First-principles data

Q: What does HSE06 give for Ta$_3$V$_4$ (space group I4/mmm)?
A: The volume of the conventional unit cell is 214.3 Å³ and the number of atoms in the cell is 14.

Q: What does GGA-PBE give for WV$_3$O$_8$ (space group Cmmm)?
A: The unit-cell volume (24 atoms) is 251.4 Å³ and the volume per atom is 10.48 Å³.

Task: estimate the HSE06 result for MgFe2O3 (space group Immm) (remark: doubtful: this method may have relaxed the cell to another structure than the given one).
Answer: conventional cell volume (12 atoms) 117.9 Å³

Task: estimate the LDA result for luzonite-type In3GaAs4 (space group P-43m).
Answer: unit cell volume 208.8 Å³ and number of formula units Z 1

Task: estimate the GGA-PBEsol result for Ba$_2$Mg$_6$In (space group C2/m).
Answer: unit cell volume (18 atoms) 528.5 Å³

Q: What does HSE06 give for InAl$_3$As$_4$ (space group Pmm2)?
A: The cell volume V is 192.8 Å³, the number of formula units Z is 1 and the volume per atom is 24.09 Å³.

Task: estimate the r²SCAN result for CuGaTe$_2$ (space group C222).
Answer: unit cell volume 655.7 Å³ and number of formula units Z 6

Q: What does r²SCAN+D3(BJ)-ATM give for 9R-ZnS?
A: The volume of the conventional unit cell (hexagonal axes) is 348.5 Å³ and the number of atoms in the cell is 18.

Task: estimate the HSEsol result for Rb$_2$CdSnS$_4$ (space group I$\bar{4}$2m).
Answer: unit cell volume (Z = 2) 428.2 Å³

Task: estimate the MS-PBEl result for LiI (space group Fm-3m).
Answer: cell volume 223.0 Å³ and number of atoms in the cell 8

Q: What does r²SCAN give for Mg6Ni16Ge7 (space group Fm-3m)?
A: The volume of the conventional unit cell (Z = 4) is 1494 Å³.

Q: What does r²SCAN give for CoGaAl (space group Pmmm)?
A: The unit cell volume is 43.80 Å³, the number of formula units Z is 1 and the volume per atom is 14.60 Å³.

Task: estimate the r²SCAN result for TiNbC$_2$ (space group P4/mmm).
Answer: volume of the conventional unit cell (Z = 1) 42.92 Å³ and volume per atom 10.73 Å³

Task: estimate the r²SCAN result for LiHf(CO$_3$)(PO$_4$) (space group Pmn2$_1$).
Answer: unit cell volume (22 atoms) 364.3 Å³ and volume per atom 16.56 Å³

Q: What does HSE12s give for cubic BaSrMnWO₆ (space group F4̄3m, no. 216)?
A: The volume of the unit cell (40 atoms) is 531.2 Å³.

Q: What does r²SCAN give for Ag$_2$CuPSe$_4$ (space group I$\bar{4}$)?
A: The cell volume is 373.1 Å³ and the number of formula units Z is 2.